First-principles data

| Crystal | Symmetry | Method | Cell volume [Å³] | Number of atoms in the cell |
|---|---|---|---|---|
| Pt1 Sc2 Se1 | Cmcm | r2SCAN meta-GGA | 316.2 | 16 |